Simulation summary

Crystal & Space group & Case & Theory & Remark & Result & lab value \\
\hline
FeSe2 & Cmce & - & r2SCAN+rVV10 & - & E_exfol 22.7 meV Å⁻²; energy of exfoliation 78 meV atom⁻¹; exfoliation energy from a more stable stacking 23.6 meV Å⁻²; Fermi-level DOS of the isolated layer 0.54 per eV per atom; single-layer work function Φ 5.24 eV & - \\
InTeI & P2_1/c & - & r2SCAN+rVV10 & - & E_vac − E_CBM (monolayer) 4.05 eV; layer height h from lowest to highest nucleus 4.87 angstrom; interlayer spacing in the crystal 7.19 angstrom; distance of closest approach between atoms of different layers 4.04 angstrom & - \\
PbTlKSe2 & C2/m & - & r2SCAN+rVV10 & - & zz component of the Pb electric-field-gradient tensor in its principal axis system -11.5 ×10²¹ V/m²; asymmetry parameter of the electric field gradient at Pb 0.71 & - \\
PdNi6Co5 & Cmmm & - & DFT (r2SCAN) & - & zz component of the Pd electric-field-gradient tensor in its principal axis system 0.71 ×10²¹ V/m²; asymmetry parameter of the electric field gradient at Pd 0.20; absolute value of the nuclear quadrupole coupling constant of palladium 11.3 MHz; highest ν_NQR(Pd) 3.38 MHz & - \\
PdMg4Sb & C2/c & - & DFT (r2SCAN) & - & plasma frequency ω_p 3.37 eV; rms electron group velocity at E_F 5.85 ×10⁵ m/s; product of resistivity and mean free path 27.7 ×10⁻¹⁶ Ω m²; minimum plasma energy ħω_p 2.90 eV; maximum plasma frequency 4.12 eV; ρ × λ (best axis) 20.9 ×10⁻¹⁶ Ω m² & - \\
NiMn2V3As6O24 & R3 & - & Boltzmann equation in r2SCAN+U & without scattering by spins & κ_L,max/κ_L,min at 300 K from the r²SCAN+U phonon BTE 1.15; lattice thermal conductivity along the least conductive direction at 300 K (BTE, r2SCAN+U) 1.91 W/m·K; r2SCAN+U direction-averaged lattice thermal conductivity κ_L at 300 K 2.01 W/m·K & - \\
FeMgP & P4/nmm & - & DFT (r2SCAN) & - & AFM ordering temperature (T_N) 1010 K; mean-field transition temperature T_MF 2010 K; Weiss temperature θ_W 1910 K; energy width of the spin-wave spectrum 530 meV; spin-wave velocity v_sw (maximum) 14 km s⁻¹; smallest spin wave velocity 9.2 km s⁻¹ & - \\
Bi2Eu2Sr & P-3m1 & - & TASK & - & N(E) within ~0.4 eV of E_F 2.126 states/eV per atom; degree of spin polarisation around E_F 99.94 %; maximum local spin moment 6.643 μB & - \\
SnTe3O8 & Ia-3 & - & r2SCAN, without spin-orbit coupling, over all directions & - & electron effective mass m* 0.91 m_e & - \\
CuMoO4 & P-1 & - & DFT (r2SCAN) & - & single-axis rms displacement u_rms (Cu, 298 K) 0.086 angstrom; single-axis rms displacement u_rms (Mo, 298 K) 0.076 angstrom; single-axis rms displacement u_rms (O, 298 K) 0.099 angstrom & - \\
BiSn5Cu5Au & P1 & neutral V_Sn (site 1 of 5), 24-atom supercell & HSE03 & - & N(E) within ~0.4 eV of E_F 0.330 states/eV per atom & - \\
MgCd2S3 & Immm & - & SCAN+rVV10 & - & average volume per atom 19.3 Å³/atom & - \\
Nb2NiRuSn2 & I-42d & As on Sn's site & hybrid DFT (HSE06) & further charges may be stable & donor level (+1/0) above E_v 0.57 eV; donor ionization energy (+1/0) 0.00 eV & - \\
NpHgSr2O6 & C2/m & - & DFT (r2SCAN) & - & density-of-states mass of conduction electrons 3.1 m_e; effective conduction band density of states (300 K) 1.3e+20 cm^-3; energy offset of the next same-spin conduction band 0.29 eV; hole effective mass 3.1 m_e; hole DOS effective mass 5.2 m_e; valence band effective density of states N_v at 300 K 3e+20 cm^-3 & - \\
AlFeKH6 & P312 & reaction: release_H2 & the RPA on a reaction (on r2SCAN's orbitals) & - & ΔE_RPA for H2 evolution 0.11 eV per molecule & - \\
ferrous niobate (FeNb2O6) & P4_2/mnm & - & r2SCAN+U & - & maximum spin moment within an atomic sphere 3.49 μB; energy of the lowest competing magnetic order relative to the lowest altermagnetic order -5.2 meV per magnetic atom & FeNb2O6 (Pbcn): ordered moment = 3.87 μB (for Fe, 4.2 K) \\